Simulation summary

[r2SCAN] hexagonal Bi4CaRh6 in P-6m2: energy above hull = 79 meV/atom, cohesive energy = 4.21 eV/atom, states at Fermi level = 0.50 per eV per atom, unenhanced Sommerfeld coefficient = 12.9 mJ/(mol K²), density = 11.47 g/cm³, formation energy with spin-orbit coupling = -0.164 eV/atom